{"compound": "CsH2", "space_group": "C2/m", "method": "r2SCAN", "avg. Bader charge (Cs) [e]": 0.78, "avg. Bader charge (H) [e]": -0.39}
{"compound": "MgZr2Au3", "space_group": "P4/mmm", "method": "r2SCAN", "avg. Bader charge (Mg) [e]": 1.60, "avg. Bader charge (Zr) [e]": 1.52, "avg. Bader charge (Au) [e]": -1.54}
{"compound": "YPdAuZn", "space_group": "R3m", "method": "r2SCAN", "avg. Bader charge (Y) [e]": 1.79, "avg. Bader charge (Pd) [e]": -0.93, "avg. Bader charge (Au) [e]": -1.14, "avg. Bader charge (Zn) [e]": 0.28}
{"compound": "ScHf3Ni12", "space_group": "P4/mmm", "method": "r2SCAN", "avg. Bader charge (Sc) [e]": 1.51, "avg. Bader charge (Hf) [e]": 1.59, "avg. Bader charge (Ni) [e]": -0.52}